DFT results

compound; symmetry; functional; remark; result
Pr₁₂Ni₆Bi; Im-3; r²SCAN+rVV10; -; conventional cell volume (38 atoms) 1033 Å³
RuRhAgCu; F-43m; r²SCAN; doubtful; "volume of the unit cell 231.7 Å³; number of formula units Z 4"
SrHfN₂; P4/nmm; r²SCAN; -; unit cell volume (8 atoms) 133.4 Å³
MnTiN₂; I4₁/amd; r²SCAN; -; unit cell volume (Z = 4) 152.8 Å³
MgCdPb₄S₂Se₄; Cm; PET-MAD-S 1.6 (machine-learned potential); -; "unit-cell volume 670.4 Å³; number of formula units Z 2"
TlPS₃; Immm; GGA-PBEsol; -; "unit cell volume 471.7 Å³; number of formula units Z 4"
Ti6CuSe2; P-62m; SG4; -; "volume of the conventional unit cell 138.1 Å³; number of atoms in the cell 9"
Zr5Sb3; P63/mcm; GGA-PBE; -; "unit cell volume 362.2 Å³; number of formula units Z 2; volume per atom 22.64 Å³"
W₈Pt; I4/mmm; GGA-PBEsol; -; "unit cell volume 283.1 Å³; number of atoms in the cell 18; volume per atom 15.73 Å³"
KTiTe₂; R3m; r²SCAN+rVV10; -; volume of the conventional unit cell (hexagonal axes, Z = 3) 348.0 Å³
PdBr₂F; Immm; r²SCAN+rVV10; -; "unit-cell volume 378.7 Å³; number of formula units Z 4"
SrCuSb; P6₃/mmc; SevenNet-l3i5 (machine-learned potential); -; "volume of the unit cell 159.1 Å³; number of atoms in the cell 6; volume per atom 26.52 Å³"
TaV₂Ni₆Mg₃; Cmmm; BEEF-vdW; -; "unit cell volume (Z = 2) 325.7 Å³; volume per atom 13.57 Å³"
MgOs₂O₆; P4₂/mnm; r²SCAN; -; conventional cell volume (18 atoms) 194.4 Å³
Ce₂Mn₂Cu₆Zn₉; R-3m; r²SCAN; -; "unit cell volume (hexagonal axes) 869.8 Å³; number of atoms in the cell 57; volume per atom 15.26 Å³"
wurtzite InN; -; MS2; -; "unit cell volume (Z = 2) 62.09 Å³; volume per atom 15.52 Å³"
RhWO2S2; Cmmm; GGA-PBEsol; -; unit cell volume (12 atoms) 168.6 Å³
(Se₄S₂)(Se₆)₂; P-1; r²SCAN; -; "volume of the conventional unit cell 527.8 Å³; number of atoms in the cell 18; volume per atom 29.32 Å³"
Li₄MoO₅; I4; r²SCAN+U; -; volume of the unit cell (20 atoms) 177.2 Å³
FeCo2Ni; P4/mmm; GGA-PBEsol; -; cell volume V (4 atoms) 42.33 Å³
Mn₃WO₆; R-3; r²SCAN; not the ground state; cell volume V (hexagonal axes, Z = 6) 711.2 Å³
AcRhH6; R-3m; sX-LDA; -; "unit cell volume (hexagonal axes) 230.0 Å³; number of atoms in the cell 24; volume per atom 9.584 Å³"
Au₅Li; P4/mmm; MACE-MPA-0 (machine-learned potential); -; unit cell volume (6 atoms) 103.7 Å³
CaZnCuGe2; I-4m2; r²SCAN; -; "unit cell volume (10 atoms) 179.8 Å³; volume per atom 17.98 Å³"